Calculations on ScCoRh2B (P4/mmm) with r2SCAN + spin-orbit coupling yield a Sc orbital moment for magnetization along the c axis of -0.003 μB, a Co orbital moment for magnetization along the c axis of 0.068 μB and a Sc orbital magnetic moment (spin quantization axis along a) of -0.002 μB.
Calculations on SrZnBe2F8 (C2/m) with DFT-r2SCAN yield a mean Bader atomic volume of strontium of 17.4 Å^3, a mean Bader atomic volume of zinc of 8.5 Å^3, a mean Bader atomic volume of beryllium of 1.3 Å^3 and a mean Bader atomic volume of fluorine of 15.0 Å^3.
With DFT-r2SCAN, we obtain for BaBi2Ga2O7 (C2) a mean Bader atomic volume of barium of 26.2 Å^3, a mean Bader atomic volume of bismuth of 24.0 Å^3, a mean Bader atomic volume of gallium of 9.2 Å^3 and a mean Bader atomic volume of oxygen of 17.4 Å^3.
With DFT-r2SCAN, we obtain for La2Co4Ge3Sb (P4mm, No. 99) an ω_p of 2.66 eV, a r.m.s. Fermi speed of 3.12 ×10⁵ m/s, a resistivity–mean free path product (ρλ) of 22.7 ×10⁻¹⁶ Ω m², a minimum plasma frequency of 2.44 eV, a plasma frequency along the direction where it is highest of 3.04 eV and a ρλ product along the best axis of 18.2 ×10⁻¹⁶ Ω m².
With DFT-r2SCAN, we obtain for Cd2GeSe4 (I-42m, No. 121) (+1.6% isotropic strain within the (001) plane) a computed direct band gap of 1.886 eV.
Calculations on ScInN2 (P-4m2) (1 + 1 superlattice) with RPA@r2SCAN yield a formation energy of -0.9 eV per atom.
Experiment gives bulk CdO (Fm-3m) an optical gap of 2.5 eV. With HSEsol, we obtain for the (11-20) surface of wurtzite CdO (P63mc) (3.6 Å film) a computed band gap E_g of 2.5 eV.
As measured, Na2C2 (I41/acd) has a density of 1.6 g/cm³ (X-ray). Calculations on Na2C2 (sodium carbide) (I4_1/acd, No. 142) with DFT-r2SCAN yield an E_above_hull of 115 meV per atom, a cohesive energy per atom of 4.23 eV per atom and a crystal density of 1.64 g cm⁻³.
Calculations on electrons as charge carriers in AlSiCN (P3m1, No. 156) with r2SCAN + spin-orbit coupling yield a 300 K Seebeck coefficient when doped to 1e+18 carriers per cubic centimeter of -567 uV/K, a 300 K Seebeck coefficient when doped to 1e+19 carriers per cubic centimeter of -371 uV/K, a 300 K Seebeck coefficient when doped to 1e+20 carriers per cubic centimeter of -188 uV/K and a 300 K Seebeck coefficient when doped to 1e+21 carriers per cubic centimeter of -56 uV/K.
Calculations on a tin-on-silicon substitution in TiSi2 (titanium disilicide) (P3_212, No. 153) (site fraction 1/18) with DFT-r2SCAN yield a substitution energy E_sub of 1.3 eV.
Calculations on TbMn2Si2 (I4/mmm, No. 139) with DFT-r2SCAN yield a linear thermal expansion coefficient α_a at 300 K of 13.4 ppm/°C, an α_b (300 K) of 13.4 ppm/°C and a lattice thermal expansion coefficient (1/c)(dc/dT) at 300 K of 8.8 ppm/°C.
With DFT-r2SCAN, we obtain for NiRh2S4 (Imma) a V_zz at the Ni nucleus of -2.19 ×10²¹ V/m², an EFG asymmetry parameter η at the Ni site of 0.47, a Ni NQCC (absolute value) of 8.58 MHz and a highest-frequency Ni NQR line of 4.44 MHz.
Calculations on CuAgSn (P4/nmm, No. 129) with PET-OMat-S (machine-learned potential) yield a softest optical mode frequency at q = 0 (negative if unstable) of 48.20 cm⁻¹.
Calculations on Ba2V2O7 (barium pyrovanadate) (P-1, No. 2) with DFT-r2SCAN yield an elastic stiffness C45 of -3.2 GPa, an elastic stiffness C46 of -2.7 GPa and an elastic stiffness C56 of 0.7 GPa.
With DFT-r2SCAN, we obtain for the (010) surface of Mg3ZnO4 (Pmmm) (ending in MgZnO2 over Mg2O2, from the bulk band edges) an E_vac − E_VBM of 5.1 eV.
Calculations on La3Ni2Ge3 (Cmcm) with DFT-r2SCAN yield an ω_p of 1.89 eV, a r.m.s. Fermi speed of 2.58 ×10⁵ m/s, a resistivity–mean free path product (ρλ) of 38.6 ×10⁻¹⁶ Ω m², a minimum plasma frequency of 1.18 eV, a plasma frequency along the direction where it is highest of 2.57 eV and a ρλ product along the best axis of 22.9 ×10⁻¹⁶ Ω m².
Calculations on Ta5Nb2Mn (Pbam, No. 55) with DFT-r2SCAN yield a net magnetic moment μ of 0.0 Bohr magnetons per atom.
Calculations on RbHP2O6 (C2/c, No. 15) with DFT-r2SCAN yield a rubidium 4p occupation number per atom of 6.0, a mean energy of the filled rubidium 4p states measured from the valence band edge of -7.58 eV, a hydrogen 1s occupation number per atom of 0.4, a mean energy of the filled hydrogen 1s states measured from the valence band edge of -7.85 eV, a phosphorus 3p occupation number per atom of 1.2 and a mean energy of the filled phosphorus 3p states measured from the valence band edge of -5.45 eV.
Calculations on Y3ScO6 (R-3, No. 148) (uniaxially strained by -1% along [11-20]) with MACE-MPA-0 (machine-learned potential) yield a cell volume per atom of 14 Å³ per atom.
Calculations on LiTlZn2O4 (I-42m, No. 121) with DFT-r2SCAN yield a bulk modulus B_0 of 101 GPa.
Calculations on Zn3InGaN4 (P1, No. 1) with DFT-r2SCAN yield a crystal density of 6.13 g cm⁻³, an energy relative to the most stable decomposition products of 29 meV per atom and a cohesive energy per atom of 3.36 eV per atom.
Calculations on GdDyS2Br2 (Pmm2) with r2SCAN+rVV10 shifted to the HSE06 gap (remark: 4f levels left out) yield a direct absorption onset at α = 1 μm⁻¹ of 3.91 eV, a computed onset energy in excess of the band gap E_g of 0.14 eV, a direct absorption onset at α = 10 μm⁻¹ of 4.20 eV, a coefficient of direct absorption for 589 nm light of 0.00 per μm and an ideal solar cell efficiency for a 0.5 μm thick absorber with direct absorption only of 0.1 %.
With r2SCAN+rVV10, we obtain for amorphous In82Si18 oxide (remark: a learned potential made the glass) a mass per unit volume of 6.080 g cm⁻³, an E-modulus of 92.881 GPa, a mean cationic coordination number ⟨CN⟩ of 5.329, an average bond distance of 2.089 Å and a ΔE_f of -2.015 eV per atom.
Calculations on Cu2CdGeTeSSe2 (Cm) with PET-MAD-S 1.6 (machine-learned potential) yield a polycrystalline transverse sound velocity of 2.014 km/s and an elastic Debye temperature θ_D of 234.7 K.
When ICl3 (P-1) is measured, the density is 3117 kg/m³, or 3.117 g/cm³ (288 K) and the formation enthalpy is -89.5 kJ/mol (298 K). With r2SCAN+rVV10, we obtain for ICl3 (iodine trichloride) (P2_1/c, No. 14) an E_above_hull of 0.0 meV per atom, a cohesive energy per atom of 1.70 eV per atom, a crystal density of 3.22 g cm⁻³ and a formation enthalpy with spin-orbit coupling of -0.358 eV per atom.
Calculations on Hf2ZrNi2AuZn3 (Amm2, No. 38) with DFT-r2SCAN yield a hafnium 5d occupation number per atom of 3.4, a normalized first moment of the occupied Hf 5d projected density of states about E_F of -2.36 eV, a zirconium 4d occupation number per atom of 3.4, a normalized first moment of the occupied Zr 4d projected density of states about E_F of -2.20 eV, a nickel 3d occupation number per atom of 8.8 and a normalized first moment of the occupied Ni 3d projected density of states about E_F of -2.30 eV.
Calculations on ordered Ti2In0.5Ga0.5N (P-6m2, No. 187) with DFT-r2SCAN yield a modulus of rigidity of 110 GPa, an E-modulus of 269 GPa, a lateral contraction ratio ν of 0.22, a crystal density of 6.17 g cm⁻³, a bulk modulus B of 163 GPa and a universal anisotropy index A^U of 0.05.
With DFT-r2SCAN, we obtain for Y2ZrIn (P4/mmm, No. 123) a V_zz at the In nucleus of -5.09 ×10²¹ V/m², an EFG asymmetry parameter η at the In site of 0.00, an In NQCC (absolute value) of 95.0 MHz and a highest-frequency In NQR line of 15.8 MHz.
With r2SCAN + spin-orbit coupling, we obtain for hole-type charge carriers in ordered Ba1.5Sr0.5CaWO6 (P1, No. 1) a 900 K Seebeck coefficient when doped to 1e+18 carriers per cubic centimeter of 864 uV/K, a 900 K Seebeck coefficient when doped to 1e+19 carriers per cubic centimeter of 666 uV/K, a 900 K Seebeck coefficient when doped to 1e+20 carriers per cubic centimeter of 467 uV/K and a 900 K Seebeck coefficient when doped to 1e+21 carriers per cubic centimeter of 270 uV/K.
With r2SCAN+U, we obtain for AgNiF3 (Pnma, No. 62) an average nickel spin moment with its induced spin polarisation included of 2 μB.
Calculations on TlCrAsO6 (C2, No. 5) with DFT-r2SCAN yield a magnetic polarization J of 0.23 T.
Calculations on Tl5CoCl8 (I-4m2, No. 119) with r2SCAN+U+rVV10 yield a conduction-band density-of-states effective mass of 11 m_0, an effective density of states for electrons at T = 300 K of 9.1e+20 per cm³, a separation between the lowest conduction band and the next one of the same spin of 0.16 eV, an effective mass of holes of 3.4 m_0, a valence band DOS mass of 7.7 m_0 and a VB effective density of states at 300 K of 5.3e+20 per cm³.